{"formula": "monoclinic CrIr₂", "sg": "#12", "xc": "HISS", "volume of the conventional unit cell [Å³]": 154.5, "number of formula units Z": 4}